First-principles data

Within DFT (PBE), Y4Pt3 (I-43d) is found to have a total magnetic moment of 0.00 μB per formula unit.
trigonal Mn2TiS6 (P-3m1, no. 164) was studied in r²SCAN+rVV10 (remark: the magnetic order is undecided), where its magnetic moment equals 6.00 μB per formula unit.
Within r2SCAN meta-GGA, orthorhombic CsAgSiAs2 (Cmme, no. 67) is found to have a net moment of 0.00 μB per formula unit.
hexagonal WCo5 (P-62m, no. 189) was studied in r2SCAN meta-GGA, where its magnetic moment equals 5.56 μB/formula unit.
monoclinic Rb2U2VS6 (C2/m, no. 12) was studied in r²SCAN+rVV10, where its total magnetic moment per formula unit equals 7.00 μB.
BiGeTe3 (P-31m) was studied in optB86b-vdW, where its magnetic moment equals 0.00 μB per formula unit.
Within r2SCAN meta-GGA, tetragonal Hf3FeAl12 (P4/mmm, no. 123) is found to have a magnetic moment of 0.00 μB/formula unit.
Within DFT (PBEsol), SrLaFe2O6 (R32) is found to have a net magnetic moment of 6.34 μB/formula unit.
tetragonal NiMnTeO6 (P-421m, no. 113) was studied in r²SCAN+U, where its net moment equals 5.00 μB/formula unit.
orthorhombic SiS2 (Fdd2, no. 43) was studied in DFT (PBE), where its net magnetic moment equals 0.00 μB per formula unit.
Within LDA (VWN), Heusler MnNi2Sb is found to have a net magnetic moment of 3.83 μB/formula unit.
NaCrS2 (P-3m1) was studied in PBEsol+U+SOC (remark: other calculations of this phase find no net moment), where its net magnetic moment equals 3.00 μB/formula unit.